Simulation summary

At the r²SCAN + SOC level, monoclinic InSb2S4F [#12] shows a undoped Seebeck coefficient (900 K) of -467 μV/K.

According to r²SCAN + SOC, triclinic Y3CuO6 [#2] (remark: The undoped crystal's own electrons and holes change the coefficient by 10 μV/K or more up to 10¹⁸ per cm³ at 900 K, and the second set's often at heavier doping and lower temperature too. Those values hang on the gap, and on giving electrons and holes the same relaxation time. r2SCAN usually makes a gap too narrow. HSE06 gives these bands a gap of 2.26 eV) has a undoped Seebeck coefficient (600 K) of 188 μV/K and a undoped Seebeck coefficient (900 K) of 105 μV/K.

At the HSE06 + SOC level, beta-tin monosulfide [#63] shows a undoped Seebeck coefficient (c, 300 K) of 911 μV/K, a undoped Seebeck coefficient (c, 600 K) of 541 μV/K and a undoped Seebeck coefficient (c, 900 K) of 409 μV/K.

At the r²SCAN + SOC level, Ag2PbGeS4 [Ama2] (remark: The undoped crystal's own electrons and holes change the coefficient by 10 μV/K or more up to 10¹⁸ per cm³ at 900 K, and the second set's often at heavier doping and lower temperature too. Those values hang on the gap, and on giving electrons and holes the same relaxation time. r2SCAN usually makes a gap too narrow) shows a undoped Seebeck coefficient (a, 600 K) of -800 μV/K, a undoped Seebeck coefficient (a, 900 K) of -689 μV/K, a undoped Seebeck coefficient (b, 900 K) of 24 μV/K, a undoped Seebeck coefficient (c, 600 K) of 557 μV/K and a undoped Seebeck coefficient (c, 900 K) of 352 μV/K.

According to HSE06 + SOC, tetragonal Ag3SbO4 [#91] has a undoped Seebeck coefficient (600 K) of -715 μV/K and a undoped Seebeck coefficient (900 K) of -513 μV/K.

According to r²SCAN + SOC, hexagonal W3MoTe2Se6 [#187] (remark: The undoped crystal's own electrons and holes change the coefficient by 10 μV/K or more up to 10¹⁸ per cm³ at 600 K and up to 10¹⁹ at 900 K, and the second set's often at heavier doping and lower temperature too. Those values, of which some even have their sign reversed, hang on the gap, and on giving electrons and holes the same relaxation time. r2SCAN usually makes a gap too narrow. HSE06 gives these bands a gap of 1.08 eV) has a undoped Seebeck coefficient (a, 600 K) of -299 μV/K and a undoped Seebeck coefficient (a, 900 K) of -251 μV/K.

According to r²SCAN + SOC, tetragonal Hf2Ni2GaSb [#122] (remark: The undoped crystal's own electrons and holes change the coefficient by 10 μV/K or more up to 10¹⁹ per cm³ at 600 K and up to 10²⁰ at 900 K, and the second set's often at heavier doping and lower temperature too. Those values, of which some even have their sign reversed, hang on the gap, and on giving electrons and holes the same relaxation time. HSE06 gives these bands a gap of 0.50 eV) has a undoped Seebeck coefficient (300 K) of -239 μV/K, a undoped Seebeck coefficient (600 K) of -148 μV/K and a undoped Seebeck coefficient (900 K) of -142 μV/K.

According to HSE06 + SOC, tetragonal MgBeSn2P4 [#82] has a undoped Seebeck coefficient (a, 900 K) of -264 μV/K and a undoped Seebeck coefficient (c, 900 K) of 366 μV/K.

According to HSE06 + SOC, Cu2ZnSnS4 [P-42c] has a undoped Seebeck coefficient (a, 900 K) of -389 μV/K and a undoped Seebeck coefficient (c, 900 K) of -373 μV/K.

According to r²SCAN + SOC, rhombohedral Ga7Te10 [#155] (remark: The undoped crystal's own electrons and holes change the coefficient by 10 μV/K or more up to 10¹⁹ per cm³ at 900 K, and the second set's often at heavier doping and lower temperature too. Those values hang on the gap, and on giving electrons and holes the same relaxation time. r2SCAN usually makes a gap too narrow. In the DFT code and without spin-orbit coupling, HSE06 gives these bands a gap of 1.58 eV) has a undoped Seebeck coefficient (a, 600 K) of -331 μV/K, a undoped Seebeck coefficient (a, 900 K) of -246 μV/K, a undoped Seebeck coefficient (c, 600 K) of -296 μV/K and a undoped Seebeck coefficient (c, 900 K) of -239 μV/K.

According to r²SCAN + SOC, tetragonal CdZnGe2P4 [#82] has a undoped Seebeck coefficient (900 K) of -175 μV/K.

At the r²SCAN + SOC level, monoclinic Ag2Ga2TeS3 [#5] shows a undoped Seebeck coefficient (best conducting, 900 K) of -607 μV/K, a undoped Seebeck coefficient (second, 900 K) of -642 μV/K and a undoped Seebeck coefficient (third, 900 K) of -643 μV/K.